Calculations on As1 Bi1 Pd4 [C2/c] with r2SCAN meta-GGA yield a permittivity at 633 nm (ε1) of -2.6 and a permittivity at 633 nm (ε2) of 19.

Calculations on B1 Be1 Si1 [F-43m] (in the BeAlB lattice) with HSE06 hybrid DFT yield a computed band gap of 0.0 eV.

Calculations on C8H16Cl2N4O2 [P2_1] with r²SCAN+rVV10 yield a hole mass (along b) of 6.3 m_e.

Calculations on C16H24Cl2N2O4 [P-1] with r²SCAN+rVV10 yield a field gradient Vzz (N) of -2.35 ×10²¹ V/m², a field gradient's asymmetry (N) of 0.95, a quadrupole coupling size (N) of 1.16 MHz, a highest NQR line (N) of 1.15 MHz, a field gradient Vzz (Cl) of 33.9 ×10²¹ V/m² and a field gradient's asymmetry (Cl) of 0.10.

Calculations on CrCl3·6H2O [C2/c] with r²SCAN+U+rVV10 yield an elastic constant (C46) of -0.3 GPa.

Calculations on Au2 Cu6 Zn3 [P-1] with r2SCAN meta-GGA yield a resistivity times mean free path along worst axis of 11.9 ×10⁻¹⁶ Ω m².

Calculations on B2 Be1 C2 [Pmmn] with r2SCAN meta-GGA yield an energy above hull of 12 meV/atom, a cohesive energy of 6.43 eV/atom and a density of 2.33 g/cm³.

Calculations on Au3 Ba2 Ga4 Ge1 [P-4m2] with r2SCAN meta-GGA yield a density of 8.89 g/cm³.

With r²SCAN+rVV10, we obtain for S2 Se2 Y3 [C2/m] a states at the Fermi level of 0.29 per eV per atom.

With r²SCAN+U, we obtain for hexagonal FeScO3 a bulk modulus of 187 GPa.

With r²SCAN+rVV10, we obtain for Al1 Ba2 Se4 [P2_1/m] a states at the Fermi level per eV per atom of its element (Ba 5d) of 0.010, a states at the Fermi level per eV per atom of its element (Al 3p) of 0.010 and a states at the Fermi level per eV per atom of its element (Se 4p) of 0.11.

When P2 S6 Sn2 (Pc) is measured, the refractive index is 2.8 (single crystal, at 1313 nm). Calculations on P2 S6 Sn2 [Cmc2_1] with HSEsol, of the electrons alone, at long wavelengths yield a birefringence of 0.926 and a refractive index of 2.591.

Calculations on Ag1 N1 Ti2 [Pmmn] with r2SCAN meta-GGA yield a mean Bader charge (Ti) of 1.37 e, a mean Bader charge (Ag) of -0.78 e and a mean Bader charge (N) of -1.95 e.

With r2SCAN meta-GGA, we obtain for Mo8 Ta2 W1 [C2/m] a resistivity times mean free path along worst axis of 10.4 ×10⁻¹⁶ Ω m².

With r2SCAN meta-GGA, we obtain for CaSc2S4 [Cmcm] an elastic constant (C44) of 35.6 GPa, an elastic constant (C55) of 36.0 GPa and an elastic constant (C66) of 56.9 GPa.

With r²SCAN+rVV10, we obtain for the Bi(0001)/Li3PO4(010) interface a spacing of 2.95 Å.